Cmcm Sr2Ta2O7(010) on Pnma SrHfO3(001); r²SCAN+rVV10 with HSE06 band edges; valence band offset (film relative to the substrate) -0.36 eV; conduction band offset (film relative to the substrate) -1.74 eV
SrMg2As2 [Pnma]; DFT-HSE06; theoretical band gap 2.07 eV
In3O4I [P4/mmm]; MACE-MPA-0 (machine-learned potential) (remark: without LO-TO splitting); highest-frequency Γ mode without LO–TO splitting 570 cm-1
InCo2U2 [P4/mbm, no. 127], zirconium-on-uranium substitution, 1 out of 12; DFT-r2SCAN; density of states within about 0.4 eV of the Fermi energy 1.586 states/eV per atom